DFT results

We ran DFT-r2SCAN on H in an interstitial position (H<sub>i</sub>) in L12 Pd<sub>3</sub>Sc (space group #221) and found that its binding energy of one added H atom is 0.31 eV, its volume that one added H atom takes up is 2.3 Å³ and its change of the cell's net moment with one H atom added is 0.00 μB.
We ran DFT-r2SCAN on interstitial H in Ta8WN9 (space group R3m) and found that its binding energy of one added H atom is -1.54 eV, its volume that one added H atom takes up is 2.8 Å³ and its change of the cell's net moment with one H atom added is 0.00 μB.
When H in an interstitial position (H<sub>i</sub>) in C<sub>15</sub>Mg<sub>6</sub>Ta<sub>10</sub> (space group #229) is calculated with DFT-r2SCAN, the binding energy of one added H atom is 1.40 eV, the volume that one added H atom takes up is -1.0 Å³ and the change of the cell's net moment with one H atom added is -0.97 μB.
When H in an interstitial position (H<sub>i</sub>) in Pt<sub>3</sub>Si<sub>2</sub> (space group #63) is calculated with DFT-PBEsol, the binding energy of one added H atom is -0.35 eV, the volume that one added H atom takes up is 3.0 Å³ and the change of the cell's net moment with one H atom added is 0.00 μB.